DFT results

crystal; symmetry; method; result
PtAl4Ge; P4/mmm; HSE12s; "volume of the unit cell 106.6 Å³; number of atoms in the cell 6"
LuInSe2; R3m; PET-OMat-S (machine-learned potential); cell volume (hexagonal axes, Z = 3) 335.8 Å³
Fe5Al; Cmmm; DFT (r2SCAN); unit-cell volume (12 atoms) 144.7 Å³
SiC7; P-43m; WC; "unit cell volume 55.61 Å³; number of atoms in the cell 8; volume per atom 6.951 Å³"
PtNiSe4; P2/m; r²SCAN+D3(BJ); "unit cell volume 115.9 Å³; number of atoms in the cell 6; volume per atom 19.31 Å³"
HfMo2B2; P4/mbm; DFT (r2SCAN); "unit-cell volume 122.3 Å³; number of formula units Z 2; volume per atom 12.23 Å³"
Ti2N2ClF; P21/m; r²SCAN+rVV10; "cell volume V 176.8 Å³; number of atoms in the cell 12"
Si2HfCN2; P3m1; SevenNet-l3i5 (machine-learned potential); "unit cell volume (Z = 2) 131.8 Å³; volume per atom 10.98 Å³"
ZnAs2; P-3m1; PET-OMat-S (machine-learned potential); "unit cell volume 59.62 Å³; number of formula units Z 1"
w-BAs; -; PET-OMAD-S (machine-learned potential); "volume of the conventional unit cell 54.61 Å³; number of atoms in the cell 4"
In4AlP2Sb3; Imm2; DFT (PBEsol); "unit cell volume 590.0 Å³; number of atoms in the cell 20"
TaNbP2; Pmm2; PET-MAD-S 1.6 (machine-learned potential); "volume of the conventional unit cell 63.43 Å³; number of formula units Z 1; volume per atom 15.86 Å³"